Within HSE06 hybrid DFT, GeBi$_2$Se$_4$ (#166) (at 0.5 gigapascals) is found to have a calculated lowest direct band-gap energy E$_{dir}$ of 0.815 eV. The (120) facet of ZnAlON (#29) (Zn$_{0.5}$O$_{0.5}$ (out of ZnAlON) termination above Zn$_{0.5}$AlO$_{0.5}$N (out of ZnAlON) and ZnAlON, from the bulk band edges) was studied in r2SCAN meta-GGA, where its surface IP equals 6.27 eV. Within HSE06 with spin–orbit coupling, mobile holes (h⁺) in Ga$_3$AlN$_4$ (#6) is found to have a 900 K Seebeck coefficient when doped to 1e+18 carriers per cubic centimeter of 771 μV K⁻¹, a 900 K Seebeck coefficient when doped to 1e+19 carriers per cubic centimeter of 573 μV K⁻¹, a 900 K Seebeck coefficient when doped to 1e+20 carriers per cubic centimeter of 376 μV K⁻¹ and a 900 K Seebeck coefficient when doped to 1e+21 carriers per cubic centimeter of 191 μV K⁻¹. Within r2SCAN meta-GGA, BaRhSi (P213) is found to have a formation energy of -0.74 eV per atom. Within r2SCAN meta-GGA, BaMg9Ga2 (I41/amd) is found to have a hyperbolic bandwidth of 0.00 eV and a mean imaginary part of the interband dielectric function from 800 to 2500 nm of 64. chalcopyrite zinc tin phosphide (#122) was studied in r2SCAN meta-GGA, where its theoretical density equals 4.52 g/cm3, its energy above the lowest-energy combination of other phases equals -26 meV/atom and its atomisation energy per atom equals 3.15 eV per atom. Experimentally, it has a density of 4.53 g/cm³ (chalcopyrite, from lattice constants). Within optB86b-vdW, LiAgB2S4 (I-4) is found to have a cell volume per atom of 15.4 Å³/atom. Within r2SCAN+rVV10, melt-quenched amorphous Ge$_{49}$Se$_{51}$ (remark: a learned potential made the glass) is found to have a mean Born effective charge of germanium of 2.16 e and a mean Born effective charge of selenium of -2.08 e.